* Cu2ZnSiTe4 [P-42c]: DFT-r2SCAN cell volume (16 atoms) 425.0 Å³